Calculated properties

With r²SCAN+SOC, we obtain for conduction-band electrons in Cu2ZnSnSeS3 (P1) (remark: The undoped crystal's own electrons and holes change the coefficient by 10 μV/K or more up to 10¹⁸ per cm³ at 600 K and up to 10¹⁹ at 900 K, and the second set's often at heavier doping and lower temperature too. Those values hang on the gap, and on giving electrons and holes the same relaxation time. r2SCAN usually makes a gap too narrow. HSE06 gives these bands a gap of 1.16 eV) a (PF/τ)_max (300 K, abs(S) ≥ 100 μV/K) of 1.2 ×10¹⁰ W/(m K² s) and a (PF/τ)_max (600 K, abs(S) ≥ 100 μV/K) of 4.2 ×10¹⁰ W/(m K² s).

Calculations on VMnIrNi (Pmmm) (-2% axial strain in the [100] direction) with MACE-MPA-0 (machine-learned potential) yield a lowest zone-center optical phonon frequency (negative if imaginary) of 142.8 cm^-1.

With HSE06 hybrid DFT, we obtain for a Zn monovacancy in ordered Cd0.5Zn0.5Te (Cm) (2a site at (0.49, 0, 0.49)) an E(0/2+) - E_VBM of 0.18 eV, an E_CBM - E(0/2+) of 1.66 eV, an E(−/0) - E_VBM of 0.42 eV, an E_CBM - E(−/0) of 1.42 eV, an E(2−/−) - E_VBM of 0.56 eV and an E_CBM - E(2−/−) of 1.28 eV.

With MS2, we obtain for LuCu2 (Fd-3m) (remark: doubtful: it includes the strain energy of another functional's geometry) a formation enthalpy of -0.18 eV per atom.

With r2SCAN meta-GGA, we obtain for Sc2Ru3Ga5 (C2/c) a cell volume per atom of 16.0 Å3/atom.

With r2SCAN meta-GGA, we obtain for Zr6ZnTe2 (P-62m) a σ_abs/V for a small spherical nanoparticle in water at λ = 400–700 nm of 15 μm²/μm³ and a σ_abs/V for a small spherical nanoparticle in water at λ = 700–1350 nm of 4.4 μm²/μm³.

With r²SCAN+rVV10, we obtain for a film of α-Al(111) on hexagonal Ta3AlC2(0001) a W_sep of 4.06 J m-2, a smallest cross-interface atomic separation of 2.68 Å and a ΔΦ (Al relative to Ta3AlC2) of -0.993 eV.

Calculations on melt-quenched amorphous Ge–Se–S (39 at.% Ge, 53 at.% Se and 8 at.% S) with r²SCAN with HSE06's shift (remark: a learned potential made the glass; this method failed a lab check: Tauc gap, between like materials) yield a calculated optical band gap (Tauc) of 1.458 eV.

With r²SCAN+rVV10, we obtain for AgHgI2 (P-1) a second-order elastic constant C24 of -5.3 GPa, a second-order elastic constant C25 of -0.1 GPa, a second-order elastic constant C26 of 2.7 GPa, a second-order elastic constant C34 of 3.0 GPa, a second-order elastic constant C35 of -0.5 GPa and a second-order elastic constant C36 of 1.5 GPa.

Calculations on Ra2GeF8 (C2/m) with HSE06 hybrid DFT yield a calculated band gap of 7.98 eV.

With r2SCAN meta-GGA, we obtain for Ba3In2Sn3 (Cmcm) a product of resistivity and electron mean free path along the least favourable axis of 119 ×10⁻¹⁶ Ω m².

With r2SCAN meta-GGA, we obtain for BaZnGa (P63/mmc) (on the lattice of SrZnGa) a lowest zone-center optical phonon frequency (negative if imaginary) of 72.06 cm^-1.

With r2SCAN meta-GGA, we obtain for BaNd2ZnS5 (I4/mcm) (T = 300 K) a frequency ω at which the normalized cumulative κL reaches 50% of 40 cm^-1 and a frequency ω at which the normalized cumulative κL reaches 90% of 127 cm^-1.

With r2SCAN meta-GGA, we obtain for Au2CuSn (R3m) a formation enthalpy of 0.00 eV per atom.

With r²SCAN+U, we obtain for a (001)-oriented Mn2MoF7 surface (P21) a surface ionization potential of 6.71 eV.

Calculations on InRuF6 (C2/m) with r²SCAN+rVV10 yield a pressure coefficient of the band gap dE_g/dP of -8.7 meV/GPa, a calculated slope of Eg versus the natural logarithm of volume of 0.34 eV, a calculated direct band gap deformation potential ∂Eg,dir/∂ln V of 0.19 eV, a slope of ln(magnetic moment) vs. ln(volume) of 0.11 and a K of 39.7 GPa.